{"formula": "Sc2SnSe4", "sg": "C2/m", "xc": "r²SCAN", "m_e* [m0]": 0.39}
{"formula": "Rb4PbBr6", "sg": "#167", "xc": "r2SCAN+rVV10", "m_e* [m0]": 3.00}
{"formula": "YSeS", "sg": "#59", "case": "m/n superlattice, m = 2, n = 2", "xc": "r²SCAN", "remark": "doubtful", "m_e* [m0]": 0.34}
{"formula": "CsCeTa2O7", "sg": "#123", "xc": "r2SCAN+U", "m_e* [m0]": 0.56}